Computed values

According to r2SCAN, CuPO$_{3}$ (R-3, No. 148) has an energy above hull of 73 meV/atom, a cohesive energy of 4.86 eV/atom and a density of 3.08 g/cm³. According to r2SCAN+U, potassium sodium cerium iodide (KNa2CeI6) (R3) has an energy above hull of 21 meV/atom and a density of 3.78 g/cm³. At the r2SCAN+U level, Li4Sn3V5O16 (P1) shows an energy above hull of 60 meV/atom, a density of 4.91 g/cm³ and a formation energy with spin-orbit coupling of -2.263 eV/atom. At the r2SCAN+rVV10 level, C$_{11}$H$_{8}$Fe$_{2}$O$_{7}$S$_{2}$ (P-1, No. 2) shows an energy above hull of 309 meV/atom, a cohesive energy of 5.07 eV/atom and a density of 1.98 g/cm³.